DFT results

When C₁₂H₈AgN₂O₄ [#14] is calculated with r2SCAN+rVV10, the bulk interlayer spacing is 4.81 Å and the closest atomic contact between neighboring layers is 2.40 Å.

When BaSr2Au [Cmcm] is calculated with r2SCAN+rVV10, the bulk interlayer spacing is 7.33 Å and the closest atomic contact between neighboring layers is 4.47 Å.